{"formula": "Br₈CsFe₂Rb", "sg": "No. 2", "xc": "r²SCAN+U+rVV10", "Br 4p orbital occupancy per atom": 5.5, "occupied Br 4p band center relative to the valence band maximum [eV]": -1.24}
{"formula": "Mn₃O₁₂Se₄", "sg": "No. 14", "xc": "r²SCAN+U", "formation energy [eV/atom]": -1.3}